Computed values

Within r2SCAN with HSE06 band edges, the Se vacancy in monoclinic Ag₂Ga₂Se₃S [C2] (4c site (0.24, 0.24, 0.27)) is found to have a ZPL for capture of a valence-band hole (initial charge state -1) of 1.30 eV, an E_rel (h⁺ capture at q = -1) of 0.23 eV, an average vibrational quantum for hole capture by a center of charge -1 of 22 meV, a lower limit of the Huang-Rhys parameter for hole capture at q = -1 of 10.6, a ΔEb (classical, nonradiative hole capture, q = -1) of 1.23 eV and a luminescence band maximum for radiative capture of a hole by the defect with charge -1 of 1.07 eV.
Rb2Li2SiO4 [P-1] was studied in r2SCAN, where its r.m.s. amplitude of vibration of rubidium parallel to the a axis at 298 K equals 0.128 angstrom, its root mean square displacement (RMSD) of Rb along the crystallographic b axis at 298 K equals 0.132 angstrom, its Rb c-axis RMS displacement at 298 K equals 0.134 angstrom, its r.m.s. amplitude of vibration of lithium parallel to the a axis at 298 K equals 0.109 angstrom, its root mean square displacement (RMSD) of Li along the crystallographic b axis at 298 K equals 0.105 angstrom and its Li c-axis RMS displacement at 298 K equals 0.116 angstrom.